First-principles data

glassy Ta-Cu-Ti (15 at.% Cu and 6 at.% Ti, balance Ta) by r2SCAN meta-GGA (remark: a learned potential made the glass; some cells are partly ordered) -> harmonic cV at 500 K 0.158 kJ/(kg K), harmonic cV at 600 K 0.159 kJ/(kg K)
tantalum aluminum oxide glass (Al/(Ta+Al) = 0.45) by r2SCAN+rVV10 (remark: a learned potential made the glass) -> harmonic cV at 100 K 0.141 kJ/(kg K), harmonic cV at 150 K 0.218 kJ/(kg K), harmonic cV at 200 K 0.281 kJ/(kg K), harmonic cV at 250 K 0.330 kJ/(kg K), harmonic cV at 300 K 0.369 kJ/(kg K), harmonic cV at 400 K 0.420 kJ/(kg K)
HfLaON glass (21.4 at.% Hf, 18.3 at.% La, 40.4 at.% O and 19.9 at.% N) by r2SCAN+rVV10 (remark: a learned potential made the glass) -> harmonic cV at 100 K 0.134 kJ/(kg K), harmonic cV at 150 K 0.187 kJ/(kg K), harmonic cV at 200 K 0.226 kJ/(kg K), harmonic cV at 250 K 0.255 kJ/(kg K), harmonic cV at 300 K 0.274 kJ/(kg K), harmonic cV at 400 K 0.299 kJ/(kg K)
titanium niobium lead oxide glass (Nb/(Ti+Nb+Pb) = 0.2, Pb/(Ti+Nb+Pb) = 0.06) by r2SCAN+rVV10 (remark: a learned potential made the glass) -> harmonic cV at 500 K 0.673 kJ/(kg K), harmonic cV at 600 K 0.698 kJ/(kg K)
amorphous Ni74B20Si6 by r2SCAN meta-GGA (remark: a learned potential made the glass) -> harmonic cV at 100 K 0.228 kJ/(kg K), harmonic cV at 150 K 0.326 kJ/(kg K), harmonic cV at 200 K 0.387 kJ/(kg K), harmonic cV at 250 K 0.425 kJ/(kg K), harmonic cV at 300 K 0.451 kJ/(kg K), harmonic cV at 400 K 0.480 kJ/(kg K)
silicon germanium calcium oxide glass (Ge/(Si+Ge+Ca) = 0.36, Ca/(Si+Ge+Ca) = 0.08) by r2SCAN+rVV10 (remark: a learned potential made the glass) -> harmonic cV at 100 K 0.244 kJ/(kg K), harmonic cV at 150 K 0.368 kJ/(kg K), harmonic cV at 200 K 0.469 kJ/(kg K), harmonic cV at 250 K 0.551 kJ/(kg K), harmonic cV at 300 K 0.618 kJ/(kg K), harmonic cV at 400 K 0.718 kJ/(kg K)
tin germanium tungsten oxide glass (Ge/(Sn+Ge+W) = 0.29, W/(Sn+Ge+W) = 0.2) by r2SCAN+rVV10 (remark: a learned potential made the glass) -> harmonic cV at 500 K 0.454 kJ/(kg K), harmonic cV at 600 K 0.471 kJ/(kg K)
amorphous Ta64Ba36 oxide by r2SCAN+rVV10 (remark: a learned potential made the glass) -> harmonic cV at 100 K 0.146 kJ/(kg K), harmonic cV at 150 K 0.198 kJ/(kg K), harmonic cV at 200 K 0.238 kJ/(kg K), harmonic cV at 250 K 0.267 kJ/(kg K), harmonic cV at 300 K 0.289 kJ/(kg K), harmonic cV at 400 K 0.318 kJ/(kg K)
hafnium aluminum oxide glass (Al/(Hf+Al) = 0.25) by r2SCAN+rVV10 (remark: a learned potential made the glass) -> harmonic cV at 100 K 0.122 kJ/(kg K), harmonic cV at 150 K 0.186 kJ/(kg K), harmonic cV at 200 K 0.238 kJ/(kg K), harmonic cV at 250 K 0.278 kJ/(kg K), harmonic cV at 300 K 0.308 kJ/(kg K), harmonic cV at 400 K 0.347 kJ/(kg K)
Si-Se-Ge-Te glass (26 at.% Se, 16 at.% Ge and 14 at.% Te, balance Si) by r2SCAN+rVV10 (remark: a learned potential made the glass) -> harmonic cV at 100 K 0.216 kJ/(kg K), harmonic cV at 150 K 0.276 kJ/(kg K), harmonic cV at 200 K 0.315 kJ/(kg K), harmonic cV at 250 K 0.339 kJ/(kg K), harmonic cV at 300 K 0.355 kJ/(kg K), harmonic cV at 400 K 0.373 kJ/(kg K)
Si₀.₇₀₈N₀.₂₉₂:H glass (35 at.% H, ρ = 1.956 g/cm³) by r2SCAN+rVV10 (remark: a learned potential made the glass) -> harmonic cV at 500 K 1.14 kJ/(kg K), harmonic cV at 600 K 1.22 kJ/(kg K)
HfSiON glass (19.7 at.% Hf, 14.9 at.% Si, 57.5 at.% O and 7.8 at.% N) by r2SCAN+rVV10 (remark: a learned potential made the glass) -> harmonic cV at 100 K 0.135 kJ/(kg K), harmonic cV at 150 K 0.203 kJ/(kg K), harmonic cV at 200 K 0.260 kJ/(kg K), harmonic cV at 250 K 0.305 kJ/(kg K), harmonic cV at 300 K 0.341 kJ/(kg K), harmonic cV at 400 K 0.391 kJ/(kg K)
indium silicon zinc oxide glass (Si/(In+Si+Zn) = 0.2, Zn/(In+Si+Zn) = 0.16) by r2SCAN+rVV10 (remark: a learned potential made the glass) -> harmonic cV at 500 K 0.487 kJ/(kg K), harmonic cV at 600 K 0.504 kJ/(kg K)
glassy Zr-Cu (46 at.% Cu, balance Zr) by r2SCAN meta-GGA (remark: a learned potential made the glass) -> harmonic cV at 500 K 0.313 kJ/(kg K), harmonic cV at 600 K 0.314 kJ/(kg K)
amorphous Hf60La40 oxynitride with 46% N by r2SCAN+rVV10 (remark: a learned potential made the glass) -> harmonic cV at 500 K 0.303 kJ/(kg K), harmonic cV at 600 K 0.311 kJ/(kg K)
amorphous Al56Zr26Hf18 oxide by r2SCAN+rVV10 (remark: a learned potential made the glass) -> harmonic cV at 100 K 0.164 kJ/(kg K), harmonic cV at 150 K 0.269 kJ/(kg K), harmonic cV at 200 K 0.358 kJ/(kg K), harmonic cV at 250 K 0.428 kJ/(kg K), harmonic cV at 300 K 0.481 kJ/(kg K), harmonic cV at 400 K 0.552 kJ/(kg K)
amorphous Hf50Zr31Si19 oxide by r2SCAN+rVV10 (remark: a learned potential made the glass) -> harmonic cV at 100 K 0.139 kJ/(kg K), harmonic cV at 150 K 0.214 kJ/(kg K), harmonic cV at 200 K 0.272 kJ/(kg K), harmonic cV at 250 K 0.317 kJ/(kg K), harmonic cV at 300 K 0.350 kJ/(kg K), harmonic cV at 400 K 0.395 kJ/(kg K)
Se-Ge-Sn glass (21 at.% Ge and 12 at.% Sn, balance Se) by r2SCAN+rVV10 (remark: a learned potential made the glass) -> harmonic cV at 100 K 0.209 kJ/(kg K), harmonic cV at 150 K 0.250 kJ/(kg K), harmonic cV at 200 K 0.270 kJ/(kg K), harmonic cV at 250 K 0.280 kJ/(kg K), harmonic cV at 300 K 0.287 kJ/(kg K), harmonic cV at 400 K 0.293 kJ/(kg K)
indium tungsten zinc oxide glass (W/(In+W+Zn) = 0.16, Zn/(In+W+Zn) = 0.13) by r2SCAN+rVV10 (remark: a learned potential made the glass) -> harmonic cV at 500 K 0.412 kJ/(kg K), harmonic cV at 600 K 0.424 kJ/(kg K)
glassy Co-Ge-Zr-B (13 at.% Ge, 9 at.% Zr and 5 at.% B, balance Co) by r2SCAN meta-GGA (remark: a learned potential made the glass) -> harmonic cV at 100 K 0.227 kJ/(kg K), harmonic cV at 150 K 0.300 kJ/(kg K), harmonic cV at 200 K 0.338 kJ/(kg K), harmonic cV at 250 K 0.359 kJ/(kg K), harmonic cV at 300 K 0.372 kJ/(kg K), harmonic cV at 400 K 0.387 kJ/(kg K)
amorphous Si77Sr23 oxide by r2SCAN+rVV10 (remark: a learned potential made the glass; the cells have voids) -> harmonic cV at 500 K 0.796 kJ/(kg K), harmonic cV at 600 K 0.843 kJ/(kg K)
glassy Fe-B-Si (26 at.% B and 12 at.% Si, balance Fe) by r2SCAN meta-GGA (remark: a learned potential made the glass) -> harmonic cV at 100 K 0.236 kJ/(kg K), harmonic cV at 150 K 0.347 kJ/(kg K), harmonic cV at 200 K 0.421 kJ/(kg K), harmonic cV at 250 K 0.470 kJ/(kg K), harmonic cV at 300 K 0.504 kJ/(kg K), harmonic cV at 400 K 0.544 kJ/(kg K)
silicon aluminum lithium barium oxide glass (Al/(Si+Al+Li+Ba) = 0.29, Li/(Si+Al+Li+Ba) = 0.17, Ba/(Si+Al+Li+Ba) = 0.07) by r2SCAN+rVV10 (remark: a learned potential made the glass) -> harmonic cV at 500 K 0.910 kJ/(kg K), harmonic cV at 600 K 0.962 kJ/(kg K)
glassy Mg₇Ga₂Zn by r2SCAN meta-GGA (remark: a learned potential made the glass) -> harmonic cV at 100 K 0.425 kJ/(kg K), harmonic cV at 150 K 0.533 kJ/(kg K), harmonic cV at 200 K 0.584 kJ/(kg K), harmonic cV at 250 K 0.611 kJ/(kg K), harmonic cV at 300 K 0.626 kJ/(kg K), harmonic cV at 400 K 0.643 kJ/(kg K)